Ni5Be6 (space group Immm) by r²SCAN => volume of the conventional unit cell 201.3 Å³, number of formula units Z 2, volume per atom 9.150 Å³
rutile WO₂ (space group No. 136) by revTPSS => cell volume V 67.40 Å³, number of atoms in the cell 6